Simulation summary

| Formula | Symmetry | System | Method | Remark | Result |
|---|---|---|---|---|---|
| Ba2 Mo1 O6 Sr1 | #12 | - | r2SCAN meta-GGA | - | bulk modulus 112 GPa |
| Ge2 Pd1 Pt3 | #26 | - | r2SCAN meta-GGA | - | mean Bader basin volume (Pd) 15.8 Å³; mean Bader basin volume (Pt) 18.0 Å³; mean Bader basin volume (Ge) 11.7 Å³ |
| Al2 Ga1 Ge1 Sr1 | #44 | - | r2SCAN meta-GGA | - | formation energy -0.34 eV per atom |
| C24H46Cl2P2Pd | P-1 | - | r²SCAN+rVV10 | - | bulk over shear modulus 2.02; longitudinal sound speed 3.71 km/s; transverse sound speed 2.02 km/s; mean sound speed 2.26 km/s; Debye temperature 332 K; minimum lattice thermal conductivity 1.1 W/(m K) |
| wolframite-type ScTaO4 | P2/c | Ta vacancy | r²SCAN with HSE06 band edges | further charges may be stable | unpaired electrons (charge 0) 1; unpaired electrons (charge -1) 0.00; unpaired electrons (charge -2) 1; unpaired electrons (charge -5) 0.00 |
| C10H10AuCl5N2 | #72 | - | r2SCAN meta-GGA | - | r2SCAN gap without the coupling 1.81 eV |
| Pd2CuIn | P4/mmm | - | r2SCAN meta-GGA | - | lattice constant a 4.062 Å; lattice constant c 3.695 Å; density 10.66 g/cm³; mean distance to the nearest neighbour 2.746 Å; shortest distance from Pd to its first shell of neighbours 2.746 Å; longest distance from Pd to its first shell of neighbours 2.872 Å |
| Y5Bi4Sb | Immm | - | r²SCAN+rVV10 | - | nearest neighbours (Y–Sb) 3.10 Å; nearest neighbours (Y–Bi) 3.13 Å |